At the r2SCAN level, CoB (Pnma) shows a cell volume V of 60.43 Å³ and a number of atoms in the cell of 8.

At the PBEsol level, MgAu5Al2 (Cmmm) (remark: doubtful: it relaxed to a cell whose proportions differ from the given one's by over 8%) shows a conventional cell volume (16 atoms) of 265.1 Å³ and a volume per atom of 16.57 Å³.

At the r²SCANh level, Ba2Mo3O10 (C2/m) shows a unit cell volume (Z = 4) of 805.8 Å³.

At the optB88-vdW level, Heusler Ni2TiIn shows a cell volume (Z = 4) of 228.3 Å³.

According to r²SCAN+rVV10, Lu3Au3Sb4 (I-43d) has a unit cell volume of 925.2 Å³ and a number of atoms in the cell of 40.

According to GFN1-xTB (tight binding), Sn6Ge5Pb (P3m1) has a cell volume V (12 atoms) of 362.8 Å³.

According to vdW-DF, K2PtH6 (Fm-3m) has a cell volume V of 564.9 Å³ and a number of formula units Z of 4.

At the PET-OMat-S (machine-learned potential) level, La2CuNi2 (Immm) shows a unit cell volume (Z = 2) of 197.6 Å³.

At the r²SCAN+rVV10 level, W3Te2S4 (Fmm2) shows a volume of the unit cell (36 atoms) of 756.4 Å³ and a volume per atom of 21.01 Å³.

According to vdW-DF3-opt1, Ca2AuGa (Fm-3m) has a volume of the unit cell of 369.2 Å³ and a number of atoms in the cell of 16.

According to r2SCAN, Sn2GeC (P-4m2) has a unit cell volume (Z = 1) of 87.57 Å³.

According to r²SCAN+U, BaTi2O4 (Pmma) has a unit cell volume (Z = 2) of 205.0 Å³.